[PBEsol+D3(BJ)] tetragonal InAu2BS4 (I-4, #82) (remark: doubtful: it includes the strain energy of another functional's geometry): energy of formation = -0.27 eV/atom
[r2SCAN+D3(BJ)-ATM] monoclinic cadmium mercury zinc telluride CdHgZn2Te4 (Cm, #8): energy of formation = -0.43 eV/atom
[PBEsol] monoclinic indium gallium antimonide In3Ga2Sb5 (C2/m, #12): energy of formation = 0.02 eV/atom
[r2SCAN] LaFe3Al2 (P6/mmm): energy of formation = -0.14 eV/atom
[optB88-vdW] tetragonal copper vanadium sulfide Cu2VS4 (P-42m, #111) (remark: doubtful: it includes the strain energy of another functional's geometry): energy of formation = -0.63 eV/atom
[r2SCAN+U] MgZn2Mn3O8 (P1): energy of formation = -1.99 eV/atom
[r2SCAN] tetragonal CdCu2GeTe4 (I-4, #82): energy of formation = -0.22 eV/atom
[r2SCAN] monoclinic VPd8In2 intermetallic (C2/m, #12): energy of formation = -0.38 eV/atom
[r2SCAN+rVV10] rhombohedral calcium palladium silicide Ca2PdSi (R3m, #160): energy of formation = -0.62 eV/atom
[r2SCAN] SrCuGa2 (Cmcm): energy of formation = -0.41 eV/atom
[r2SCAN] hexagonal zinc beryllium sulfide Zn3BeS4 (P6_3mc, #186): energy of formation = -1.02 eV/atom
[rVV10] SnPtSSe3 (Pm): energy of formation = -0.38 eV/atom